AcLi₂NaSb₂ [P3̄m1, #164] / DFT (r2SCAN) / electron effective mass 0.40 m_e
Sc4TiRu5 [P4/mmm] / DFT (r2SCAN) / mean interband ε2 from 800 to 2500 nm 11
PdSi (011)/Pd (111) interface / r²SCAN+rVV10 (remark: this method failed its lab check) / work of separation 3.71 J/m² / work of adhesion (at most twice the metal's surface energy) 3.71 J/m² / contact angle 16 degrees
Ce₂PbBr₈ [C2/m, #12] / r²SCAN+rVV10 / electron density of states mass 35 m_e / effective density of conduction states at 300 K 5.3e+21 per cm³ / distance to the next conduction band of its spin 0.01 eV / hole density of states mass 31 m_e / effective density of valence states at 300 K 4.4e+21 per cm³ / distance to the next valence band of its spin 0.00 eV
AgIn0.75Ga0.25Te2 [I-42d], random alloy / hybrid DFT (HSE06) / calculated band gap with spin-orbit coupling 0.85 eV / calculated gap bowing 0.11 eV
Li₂B₆O₉F₂ [Cc, #9], V_O center, site 4a: 0.25 0.31 0.57 / r²SCAN with HSE06 band edges (remark: further charges may be stable) / transition level above valence band (+2/0) 3.64 eV / transition level below conduction band (+2/0) 4.47 eV
Ta₅Ge₃C [P6₃/mcm, #193] / DFT (r2SCAN) / unscreened plasma energy of free electrons 2.80 eV / least unscreened plasma energy over polarisations 2.37 eV / lowest plasmon 21.09 eV / sunlight absorbed by an opaque piece 42 % / daylight through a 10 nm film 21 % / width of hyperbolic range 0.00 eV
ZnHg3Se4 [Cm] / DFT (r2SCAN) / density 7.367 g/cm³ / mean distance to the nearest neighbour 2.563 Å / lattice constant a 15.86 Å / lattice constant b 4.260 Å / lattice constant c 7.396 Å / β of the conventional cell 117.5 °
CdNaFrS₂ [I4̄m2, #119] / r²SCAN+rVV10 / volume 28 Å³/atom
3R-silver gallium oxide / DFT (r2SCAN) / isochoric specific heat at 298 K 0.377 J/(g K)
AuInSe2 [R-3m], temperature: 300 / DFT (r2SCAN) / lattice thermal conductivity in its best direction at 300 K by the Boltzmann equation in r2SCAN 6.11 W/(m K) / mean lattice thermal conductivity with one isotope of each element at 300 K by the Boltzmann equation in r2SCAN 4.00 W/(m K) / share of the heat-carrying phonons' scattering that is by four-phonon collisions at 300 K by the Boltzmann equation in r2SCAN 13.4 % / free path beyond which half of the heat is carried at 300 K by the Boltzmann equation in r2SCAN 33.8 nm / lattice thermal conductivity along a at 300 K by the Boltzmann equation in r2SCAN 2.92 W/(m K) / lattice thermal conductivity along b at 300 K by the Boltzmann equation in r2SCAN 2.92 W/(m K)
Al₂In₅CdSb₈ [P4̄, #81], pair arrangement: intermediate / MS1 / calculated widest gap near the Fermi level 0.261 eV / calculated gap between filled and empty levels 0.000 eV
Ni₅Y₂Si₄ [Fmmm, #69] / DFT (r2SCAN) / formation energy -0.7 eV/atom
Zn2GeSiN4 [P21], O on N's site, site 2a at 0.06 0.34 0.9 / hybrid DFT (HSE06) / transition level above valence band (+1/0) 4.12 eV / transition level below conduction band (+1/0) 0.04 eV
AlLi₂Ca₃ [P4/mmm, #123] / DFT-PBEsol / lowest optical phonon at the zone centre (negative if imaginary) 78.02 cm⁻¹
InMgY [P6₃/mmc, #194] / DFT (r2SCAN) / bulk modulus 58 GPa
Ag₂CaSrP₂ [P3̄m1, #164] / DFT (r2SCAN) / quadrupole coupling size (Ca) 0.127 MHz / highest NQR line (Ca) 0.027 MHz / field gradient Vzz (Ag) 21.3 ×10²¹ V/m² / field gradient's asymmetry (Ag) 0.00 / field gradient Vzz (P) -3.44 ×10²¹ V/m² / field gradient's asymmetry (P) 0.00
Zn5Ge [Cmmm] / DFT (r2SCAN) / states at the Fermi level per eV per atom of its element (Zn 3d) 0.009 / states at the Fermi level per eV per atom of its element (Ge 4s) 0.040 / states at the Fermi level per eV per atom of its element (Ge 4p) 0.37
ZnY₂Te₄ [Pnma, #62] / r²SCAN+rVV10 / distance to the next valence band 0.00 eV
Hg₂Ge₂AsP₃ [C2, #5], (201̄) surface plane, terminated by a half layer of P over Hg / DFT (r2SCAN) / tensile surface stress averaged over directions 1.5 N/m
Ni₄TiHf₂Sb₄ [I4̄2m, #121] / DFT (r2SCAN) / bulk modulus 123 GPa
Ca2Os2I [P63/mmc] / r²SCAN+rVV10 / colour CIELAB (L*) 61 / colour CIELAB (a*) 0.00 / colour CIELAB (b*) 5 / colour CIELAB (C*) 5
ZrCu₂Tl₂Te₄ [C2/m, #12], (001) surface plane / DFT (r2SCAN) / surface energy 0.1 J/m2
ZnCdO₂ [Pmn2₁, #31] / r²SCAN with spin–orbit coupling (remark: The undoped crystal's own electrons and holes change the coefficient by 10 μV/K or more up to 10¹⁹ per cm³ at 600 K and up to 10²⁰ at 900 K, and the second set's often at heavier doping and lower temperature too. Those values, of which some even have their sign reversed, hang on the gap, and on giving electrons and holes the same relaxation time. r2SCAN usually makes a gap too narrow. HSE06 gives these bands a gap of 1.47 eV) / undoped Seebeck coefficient (a, 300 K) -536 μV/K / undoped Seebeck coefficient (a, 600 K) -246 μV/K / undoped Seebeck coefficient (a, 900 K) -159 μV/K / undoped Seebeck coefficient (b, 300 K) -510 μV/K / undoped Seebeck coefficient (b, 600 K) -241 μV/K / undoped Seebeck coefficient (b, 900 K) -165 μV/K